- BaFe12O19 (magnetoplumbite, P63/mmc, 64 atoms per cell): unit-cell volume (experimental) 697 Å³